Q: What does DFT (r2SCAN) give for Ga5NP4 in Imm2?
A: The cell volume (Z = 2) is 364.1 Å³.

Q: What does r²SCAN+rVV10 give for ZnSb2 (zinc antimonide) in P43212?
A: The volume of the conventional unit cell is 735.6 Å³ and the number of atoms in the cell is 24.

Task: estimate the DFT (PBEsol) result for Co2CuAl intermetallic in I4/mmm.
Answer: unit cell volume 89.67 Å³, number of formula units Z 2 and volume per atom 11.21 Å³

Task: estimate the LAK result for zinc-blende GaN in F-43m.
Answer: volume of the conventional unit cell (Z = 4) 94.32 Å³

Q: What does DFT (r2SCAN) give for BaNiF6 (barium nickel fluoride) in R-3m?
A: The unit cell volume (hexagonal axes) is 323.2 Å³ and the number of formula units Z is 3.

Task: estimate the DFT (r2SCAN) result for Nb3Cu4Ag2 in I4/mmm.
Answer: unit cell volume (18 atoms) 270.7 Å³

Q: What does DFT (PBEsol) give for Ir5Ni2Si2Ge2 in P3m1?
A: The conventional cell volume (Z = 1) is 151.4 Å³.

Q: What does r²SCAN+U give for Mg7NiO8 (magnesium nickel oxide) in P4/mmm?
A: The conventional cell volume (16 atoms) is 148.5 Å³.

Task: estimate the PET-OMAD-S (machine-learned potential) result for HgZn2Te3 in Imm2.
Answer: cell volume V 360.3 Å³, number of atoms in the cell 12 and volume per atom 30.02 Å³

Q: What does DFT (PBEsol) give for Mn2Fe2Co3 intermetallic in Cm?
A: The unit-cell volume is 149.7 Å³ and the number of atoms in the cell is 14.

Task: estimate the GFN1-xTB (tight binding) result for C2GeSi in C2/m.
Answer: unit-cell volume 188.0 Å³ and number of formula units Z 4

Q: What does MACE-MPA-0 (machine-learned potential) give for ordered Sn0.25Ge0.75S in Cmmm?
A: The unit cell volume (16 atoms) is 343.3 Å³.

Q: What does MACE-MPA-0 (machine-learned potential) give for Mg2Y2Cu2AsP3 in Cm?
A: The conventional cell volume (20 atoms) is 389.9 Å³ and the volume per atom is 19.50 Å³.

Q: What does DFT (r2SCAN) give for NiAsP in Pmn21?
A: The cell volume V is 89.82 Å³ and the number of atoms in the cell is 6.

Q: What does DFT (r2SCAN) give for Sr2(O2)(OH)2 in C2/m?
A: The volume of the unit cell is 220.3 Å³, the number of formula units Z is 2 and the volume per atom is 13.77 Å³.

Task: estimate the vdW-DF3-opt1 result for CBrN in P4/nmm.
Answer: unit-cell volume (Z = 2) 127.9 Å³